Simulation summary

r2SCAN+U predicts that triclinic Cs<sub>3</sub>NiO<sub>2</sub>(O<sub>2</sub>)<sub>2</sub> [#1] has a calculated density of 4.03 g/cm3 and a ΔE vs. competing phases of 9 meV atom⁻¹.
DFT (r2SCAN) gives tetragonal Li<sub>4</sub>TiO<sub>4</sub> [#88] a calculated density of 2.80 g/cm3 and an atomisation energy per atom of 4.96 eV atom⁻¹.
rev-vdW-DF2 predicts that triclinic CsAs<sub>4</sub>O<sub>6</sub>F [#1] has a calculated density of 4.10 g/cm3.
DFT-PBEsol gives hexagonal ordered Ba<sub>0.5</sub>Sr<sub>0.5</sub> [#187] a calculated density of 3.40 g/cm3 and an electronic density of states at the Fermi level N(E<sub>F</sub>) of 1.41 per eV per atom.
r2SCAN+rVV10 predicts that tetragonal ScZn<sub>12</sub> [#139] has a calculated density of 7.32 g/cm3, a ΔE vs. competing phases of -9 meV atom⁻¹, an atomisation energy per atom of 2.04 eV atom⁻¹ and an electronic density of states at the Fermi level N(E<sub>F</sub>) of 0.18 per eV per atom.
In the lab, Cu2Te (phase not stated) shows a density of 7.27 g/cm³ and a cohesive energy of 3.18 eV per atom (heats of formation). DFT (r2SCAN) predicts that hexagonal Cu<sub>2</sub>Te [#191] has a calculated density of 6.07 g/cm3, an atomisation energy per atom of 3.27 eV atom⁻¹ and an electronic density of states at the Fermi level N(E<sub>F</sub>) of 0.33 per eV per atom.
DFT (r2SCAN) predicts that hexagonal CaFeNi<sub>2</sub>B<sub>2</sub> [#191] has a calculated density of 5.85 g/cm3, an atomisation energy per atom of 5.00 eV atom⁻¹ and an electronic density of states at the Fermi level N(E<sub>F</sub>) of 0.33 per eV per atom.
Experiment gives KAlGe3O8 (paracelsian type, Pnma) a density of 3.34 g/cm³. r2SCAN+rVV10 predicts that trigonal KAlGe<sub>3</sub>O<sub>8</sub> [#164] has a calculated density of 3.78 g/cm3 and an atomisation energy per atom of 5.20 eV atom⁻¹.
DFT (r2SCAN) gives hexagonal RbBa<sub>4</sub>Zn<sub>2</sub>Al<sub>3</sub>Bi [#187] a calculated density of 4.89 g/cm3, an atomisation energy per atom of 2.68 eV atom⁻¹ and an electronic density of states at the Fermi level N(E<sub>F</sub>) of 0.127 per eV per atom.
DFT-PBE gives cubic Rb<sub>3</sub>AlF<sub>6</sub> [#225] a calculated density of 3.58 g/cm3, a ΔE vs. competing phases of 6 meV atom⁻¹ and an atomisation energy per atom of 4.40 eV atom⁻¹.
DFT (r2SCAN) predicts that monoclinic PbNi<sub>3</sub>O<sub>6</sub> [#12] has a calculated density of 6.49 g/cm3, a ΔE vs. competing phases of 22 meV atom⁻¹ and an atomisation energy per atom of 4.44 eV atom⁻¹.
DFT-PBE gives La2ZnSi3 [P6/mmm] a calculated density of 5.41 g/cm3, an atomisation energy per atom of 4.57 eV atom⁻¹ and an electronic density of states at the Fermi level N(E<sub>F</sub>) of 0.30 per eV per atom.
When GaSe (hexagonal) is measured, the density is 5.03 g/cm³ (300 K). r2SCAN+D4 predicts that monoclinic GaSe [#12] has a calculated density of 4.51 g/cm3.
DFT (r2SCAN) predicts that Nb7Bi [Im-3m] has a calculated density of 9.54 g/cm3, a ΔE vs. competing phases of 51 meV atom⁻¹, an atomisation energy per atom of 5.89 eV atom⁻¹ and an electronic density of states at the Fermi level N(E<sub>F</sub>) of 0.70 per eV per atom.
DFT (r2SCAN) gives double perovskite NaBa<sub>2</sub>ReO<sub>6</sub> a calculated density of 6.74 g/cm3, a ΔE vs. competing phases of -99 meV atom⁻¹ and an atomisation energy per atom of 5.52 eV atom⁻¹.
DFT (r2SCAN) predicts that monoclinic Cs<sub>6</sub>W<sub>2</sub>MoO<sub>12</sub> [#12] has a calculated density of 4.93 g/cm3, a ΔE vs. competing phases of 2 meV atom⁻¹ and an atomisation energy per atom of 5.19 eV atom⁻¹.